{"formula": "CoTe2", "sg": "P-3m1", "xc": "PBE+D2", "unit cell volume (Z = 1) [Å³]": 68.26}
{"formula": "orthorhombic Ni₄GeSi", "sg": "No. 31", "xc": "GGA-PBEsol", "cell volume (12 atoms) [Å³]": 132.5, "volume per atom [Å³]": 11.04}
{"formula": "hexagonal HfMoN₂ (hafnium molybdenum nitride)", "sg": "No. 187", "xc": "rev-vdW-DF2", "unit cell volume (Z = 1) [Å³]": 50.37}
{"formula": "GaB7N4P4", "sg": "Pmm2", "xc": "PBE+D3(BJ)", "volume of the unit cell (16 atoms) [Å³]": 199.0}